First-principles data

Q: What does DFT-r2SCAN give for ReYbSi₂O₇ [C2]?
A: The mean electron effective mass is 14.00 electron masses.

Task: estimate the SCAN result for Cu₂YLaO₄ [P-3m1].
Answer: mean electron effective mass 0.84 electron masses

Q: What does DFT-r2SCAN give for SnSi₃O₈ [Immm] (under uniaxial strain of -2.25% in the [100] direction, other dimensions fixed)?
A: The mean electron effective mass is 0.38 electron masses.

Q: What does DFT-r2SCAN give for CuBiSrS₃ [P2₁/m]?
A: The mean electron effective mass is 0.51 electron masses.

Task: estimate the r²SCAN+rVV10 result for Rb2NbSCl5 [I4mm].
Answer: mean electron effective mass 2.00 electron masses

Task: estimate the vdW-DF-cx result for Zn₇SrO₈ [P3m1].
Answer: mean electron effective mass 0.18 electron masses

Q: What does TASK give for B₂PAs [I-42d] (+0.8% uniaxial deformation along [001])?
A: The mean electron effective mass is 0.28 electron masses.

Q: What does r²SCAN+SOC give for BiAl₃InAs₃ [Pm]?
A: The mean electron effective mass is 0.08 electron masses.

Q: What does r²SCAN+U give for Cr₂Fe₃P₆TeO₂₄ [R3]?
A: The mean electron effective mass is 21.00 electron masses.

Task: estimate the DFT-r2SCAN result for Pb3CdSSe3 [Cm] (remark: doubtful).
Answer: mean electron effective mass 0.23 electron masses

Q: What does rVV10 give for C₆H₄S₄ [P2₁/c] (under an applied pressure of 1.5 GPa) (remark: doubtful)?
A: The mean electron effective mass is 1.32 electron masses.

Q: What does DFT-r2SCAN give for PbMgP₂ [I-42d] (+1.6% uniaxial deformation along [001])?
A: The mean electron effective mass is 0.10 electron masses.

Q: What does LDA+U+SOC give for AlPrBaO₄ [I4mm]?
A: The mean electron effective mass is 0.55 electron masses.

Task: estimate the TASK result for InAlS₂Se [Cc].
Answer: mean electron effective mass 0.42 electron masses

Task: estimate the r²SCAN+D4 result for Ga₃In₂P₅ [Imm2] ((100)-plane biaxial strain: +1.6%).
Answer: mean electron effective mass 0.10 electron masses

Q: What does MVS give for HgAg₂SiSeTe₃ [Cm]?
A: The mean electron effective mass is 0.17 electron masses.